Calculated properties

r2SCAN+rVV10 shifted to the HSE06 gap predicts that C10H6Cl3NO2S (P-1) has a refractive index at 589 nm (at 33° from b) of 1.67, a refractive index at 589 nm (at 33° from a) of 2.25 and a refractive index at 589 nm (at 16° from c) of 3.45.

DFT (r2SCAN) gives CuSiO<sub>3</sub>·H<sub>2</sub>O dioptase an electron density of states mass of 16 m_e, an effective density of conduction states at 300 K of 1.7e+21 per cm³, a distance to the next conduction band of its spin of 0.00 eV, a hole mass of 9.5 m_e, a hole density of states mass of 5.5 m_e and an effective density of valence states at 300 K of 3.2e+20 per cm³.

DFT (r2SCAN) predicts that In2 Mg6 N1 (P4/mmm, tetragonal) has a width of hyperbolic range of 0.00 eV and a mean interband ε2 from 800 to 2500 nm of 38.

DFT (r2SCAN) predicts that Ag1 Al5 Zn4 (C2/m, monoclinic) has a states at the Fermi level per eV per atom of its element (Ag 4d) of 0.073, a states at the Fermi level per eV per atom of its element (Zn 3d) of 0.014 and a states at the Fermi level per eV per atom of its element (Al 3p) of 0.30.